{"formula": "B1 RbBr", "xc": "GW (G0W0@PBE)", "calculated band gap [eV]": 6.93, "experiment": "band gap = 7.7 eV (single crystal)"}
{"formula": "YCuS2", "sg": "Pnma", "xc": "HSE06 hybrid DFT", "calculated band gap [eV]": 2.65}
{"formula": "MoRh2B2 (molybdenum rhodium boride)", "sg": "P31", "xc": "r2SCAN meta-GGA", "calculated band gap [eV]": 0.00}
{"formula": "GaSr2GeN", "sg": "P21/m", "xc": "HSE06 hybrid DFT", "calculated band gap [eV]": 0.49}
{"formula": "intermetallic YIr2", "sg": "Fd-3m", "case": "in the unit cell of YAl2", "xc": "DFT (PBEsol)", "calculated band gap [eV]": 0.00, "experiment": "unstrained YIr2 (Fd-3m): band gap = 0 eV (a metal, no gap)"}
{"formula": "As2Te2IBr", "sg": "P3m1", "xc": "r2SCAN+rVV10", "calculated band gap [eV]": 0.91}
{"formula": "NaRuF4", "sg": "Fdd2", "xc": "HSE06 hybrid DFT", "calculated band gap [eV]": 2.55}
{"formula": "Li2Zr2NbN4 (lithium zirconium niobium nitride)", "sg": "R-3m", "xc": "DFT (PBEsol)", "calculated band gap [eV]": 0.00}
{"formula": "Na2LiSbSe3", "sg": "P213", "xc": "HSE06 hybrid DFT", "calculated band gap [eV]": 2.68}
{"formula": "K2TeSe2", "sg": "Pmmn", "xc": "HSE06 hybrid DFT", "calculated band gap [eV]": 1.59}
{"formula": "NaTlO2 (sodium thallium oxide)", "sg": "R-3m", "xc": "PBE0@PBE", "calculated band gap [eV]": 2.43}
{"formula": "ordered Cd0.5Hg0.5Te", "sg": "P-4m2", "xc": "r2SCANh", "calculated band gap [eV]": 0.84}